Computed values

According to r2SCAN, Al2SnO(BO3)2 in R32 has a volume of 13.9 Å³/atom.